Calculated properties

r2SCAN+rVV10 gives amorphous Se51Ge28As21 (remark: a learned potential made the glass) a harmonic heat capacity (500 K) of 0.320 J/(g K) and a harmonic heat capacity (600 K) of 0.322 J/(g K). r2SCAN+rVV10 predicts that Bi6La2Sn (C2/m) has an interband ε2 (0.5 eV) of 69, an interband ε2 (0.75 eV) of 55, an interband ε2 (1 eV) of 54, an interband ε2 (1.25 eV) of 41, an interband ε2 (1.5 eV) of 37 and an interband ε2 (2 eV) of 25. DFT-HSE06 gives a Ba_{K} center in HInK (R-3m) (1-in-8 replacement) a calculated gap between filled and empty levels of 0.000 eV. DFT-r2SCAN predicts that Ga5Mn2 (P4/mbm) has a nearest neighbours (Mn–Ga) of 2.60 Å. DFT-r2SCAN predicts that FeIrRhSc (F-43m) has an interband ε2 (0.5 eV) of 66, an interband ε2 (0.75 eV) of 44, an interband ε2 (1 eV) of 33, an interband ε2 (1.25 eV) of 35, an interband ε2 (1.5 eV) of 34 and an interband ε2 (2 eV) of 23. r2SCAN+rVV10 predicts that amorphous Ta26Si11Nb10Te53 oxide (remark: a learned potential made the glass) has a density of 5.666 g/cm³, a Young's modulus of 66.873 GPa, a mean coordination of the cations of 4.561, a mean bond length of 1.925 Å and a formation energy of -2.031 eV/atom. r2SCAN+rVV10 gives Ag3S4Ta (P-43m) an elastic constant (C11) of 56.5 GPa, an elastic constant (C12) of 10.6 GPa and an elastic constant (C44) of 6.0 GPa. r2SCAN with HSE06 band edges gives a V_{Ba} center in cubic BaO3Sn (Pm-3m) (in the growth regime where the defect forms most readily) a formation energy with Fermi level in mid gap of 3.57 eV. r2SCAN+rVV10 predicts that AuBr5Ga (C2/c) has a field gradient Vzz (Ga) of 7.66 ×10²¹ V/m², a field gradient's asymmetry (Ga) of 0.94, a quadrupole coupling size (Ga) of 31.7 MHz and a highest NQR line (Ga) of 18.0 MHz. DFT-r2SCAN gives Ag5Al2Zn2 (P-1) a width of hyperbolic range of 0.00 eV and a mean interband ε2 from 800 to 2500 nm of 44. DFT-HSE06 gives Ba2O2Sb2Zn3 (I4/mmm) a calculated band gap of 0.31 eV. DFT-r2SCAN predicts that Au4Ba5Mg4 (I4/m) has an absorption of a small sphere in water (400 to 700 nm) of 31 μm²/μm³ and an absorption of a small sphere in water (700 to 1350 nm) of 5.4 μm²/μm³. DD-RSH-CAM predicts that Rb on Na's site in Rb2NaAl6F21 (C2) (remark: By its imaginary polar vibration the perfect crystal would distort at 0 K, and these numbers are for the undistorted form) has a transition level above valence band (+2/+1) of 3.24 eV, a transition level below conduction band (+2/+1) of 11.34 eV, a transition level above valence band (+1/0) of 3.64 eV and a transition level below conduction band (+1/0) of 10.94 eV. r2SCAN+rVV10 with dielectric-dependent hybrid r2SCAN band edges gives Pna21 ZnGeN2(100) on P63mc GaN(10-10) (remark: this method missed its lab check) a conduction offset (film less substrate) of -0.01 eV. DFT-r2SCAN predicts that Pd2SnSb (Pmma) has a width of hyperbolic range of 0.00 eV and a mean interband ε2 from 800 to 2500 nm of 38. DFT-HSE06 predicts that CaFe2O4 (Fd-3m) has a calculated least direct gap of 3.43 eV. When CaFe2O4 (orthorhombic, Pnma) is measured, the band gap is 1.9 eV. DFT-r2SCAN predicts that CaPd4Y (F-43m) has a plasma frequency of 3.84 eV, a rms Fermi velocity of 4.19 ×10⁵ m/s and a resistivity times mean free path of 15.5 ×10⁻¹⁶ Ω m². DFT-r2SCAN predicts that GaHf4N2 (P6_3/mmc) has a density of 12.47 g/cm³, an energy above competing phases of 118 meV/atom, a cohesive energy of 6.65 eV/atom and a states at Fermi level of 0.34 per eV per atom. DFT-r2SCAN gives Cs2TeCl4I2 (I4/mmm) a density of 3.851 g/cm³, a mean distance to the nearest neighbour of 2.941 Å, a lattice constant a of 8.039 Å, a lattice constant c of 10.53 Å and a mean distance from I to its nearest neighbour of 2.946 Å. DFT-r2SCAN predicts that AsNi7P2 (I4/mmm) (remark: elastically unstable) has a density of 7.92 g/cm³. r2SCAN + spin-orbit coupling gives electrons in InGa3N4 (Cm) a Seebeck coefficient at 900 K (doping 1e+18 per cm³) of -393 μV/K, a Seebeck coefficient at 900 K (doping 1e+19 per cm³) of -206 μV/K and a Seebeck coefficient at 900 K (doping 1e+20 per cm³) of -73 μV/K. r2SCAN + spin-orbit coupling predicts that holes in SrCuScSe2S (Cmcm) (remark: The undoped crystal's own electrons and holes change the coefficient by 10 μV/K or more up to 10¹⁸ per cm³ at 900 K, and the second set's often at heavier doping and lower temperature too. Those values hang on the gap, and on giving electrons and holes the same relaxation time. r2SCAN usually makes a gap too narrow. HSE06 gives these bands a gap of 1.57 eV) has a Seebeck coefficient at 600 K (doping 1e+18 per cm³) of 568 μV/K, a Seebeck coefficient at 600 K (doping 1e+19 per cm³) of 372 μV/K, a Seebeck coefficient at 600 K (doping 1e+20 per cm³) of 199 μV/K and a Seebeck coefficient at 600 K (doping 1e+21 per cm³) of 94 μV/K. DFT-r2SCAN predicts that BiO19Ta7 (P6_322) has a mean Bader charge (Bi) of 2.09 e, a mean Bader charge (Ta) of 3.08 e and a mean Bader charge (O) of -1.24 e. DFT-HSE06 gives the (110) surface of InGaAsSb (P4mm) (10.8 Å film) (remark: doubtful: it includes the strain energy of another functional's geometry) a surface energy of 0.16 J/m2. DFT-r2SCAN gives As12Fe4Na (Im-3) a net magnetic moment of 0.00 μB/atom. r2SCAN+rVV10 gives BrF6Pu (C2/m) a sizes of spin moments (with spin-orbit coupling, Pu) of 2.46 μB. r2SCAN+rVV10 predicts that GeN2Sc3 (P6_3/mmc) has a formation energy of -1.76 eV/atom. DFT-r2SCAN predicts that NbFe3Al2 (C2/m) has a formation energy of -0.19 eV/atom. DFT-HSE06 gives IrMg4Rh3 (R-3m) a calculated band gap of 0.00 eV. r2SCAN+D3(BJ) predicts that Xe (P6_3/mmc) (external pressure of 6 GPa) has a calculated smallest direct gap of 7.483 eV. When Xe (solid, Fm-3m) at ambient pressure is measured, the band gap is 9.33 eV. DFT-r2SCAN predicts that EuF8KPd2 (I422) has a magnetisation of 0.39 T and a spin polarisation at Fermi level of 99 %. DFT-r2SCAN predicts that Ir2Se3 (R-3c) has a mean electron effective mass of 0.92 m_e.